Crystal & Space group & Functional & Minimum matching area on GaN(0001) within 2% lattice mismatch [Å²] & Strain ε at the optimal simple lattice match with GaN(0001) [%] \\
\hline
Rb$_2$Se$_2$O$_7$ & C2/c & DFT (r2SCAN) & 246 & 18.5 \\